Computed values

We ran PET-OMAD-S (machine-learned potential) on Na$_{2}$AgRhCl$_{6}$ (Fm$\bar{3}$m) and found that its cell volume is 944.4 Å³ and its number of formula units Z is 4.
When FeSi-type CoSi is calculated with HSE12s, the unit cell volume (8 atoms) is 81.55 Å³.
When K2ICl (P4/mmm) is calculated with DFT (r2SCAN), the conventional cell volume is 154.9 Å³, the number of atoms in the cell is 4 and the volume per atom is 38.73 Å³.
When CaSrSn$_{2}$O$_{6}$ (Amm2) is calculated with DFT-PBEsol, the unit cell volume is 266.2 Å³ and the number of formula units Z is 2.
When RbO$_{3}$Br (R3m) is calculated with PET-OMAD-S (machine-learned potential), the volume of the conventional unit cell (hexagonal axes, 15 atoms) is 266.7 Å³.
We ran HSEsol on Ga5In3N6As2 (P3m1) and found that its unit cell volume is 240.8 Å³ and its number of formula units Z is 1.
When CdPbSeTe (P3m1) is calculated with r²SCAN+D3(BJ), the conventional cell volume is 270.6 Å³ and the number of formula units Z is 2.
We ran DFT-PBEsol on LaCo$_{2}$GeSi (I4mm) and found that its unit cell volume (10 atoms) is 163.2 Å³.
When MoFeSi (Pnma) is calculated with DFT (r2SCAN), the unit-cell volume (12 atoms) is 156.6 Å³.
When Mn$_{3}$GaN (R$\bar{3}$m) is calculated with revTPSS, the unit-cell volume (hexagonal axes, Z = 3) is 161.8 Å³.
When Au$_{2}$SnSb (P4/mmm) is calculated with rSCAN, the unit cell volume (Z = 1) is 92.98 Å³.
When Ru$_{2}$Pt (R32) is calculated with hybrid DFT (HSE06), the unit-cell volume (hexagonal axes, 18 atoms) is 248.6 Å³.
When LaAg$_{2}$Zn (R$\bar{3}$m) is calculated with DFT-PBEsol, the unit cell volume (hexagonal axes) is 261.5 Å³, the number of atoms in the cell is 12 and the volume per atom is 21.79 Å³.
We ran r²SCAN+U on NaAg$_{2}$MoF$_{6}$ (Fm$\bar{3}$m) and found that its conventional cell volume (Z = 4) is 574.8 Å³ and its volume per atom is 14.37 Å³.
When NbNiB$_{3}$ (Cmcm) is calculated with DFT (r2SCAN), the volume of the conventional unit cell (Z = 4) is 176.4 Å³ and the volume per atom is 8.820 Å³.
When Y$_{6}$Ni$_{16}$Si$_{7}$ (Fm$\bar{3}$m) is calculated with DFT-PBE, the cell volume is 1622 Å³ and the number of formula units Z is 4.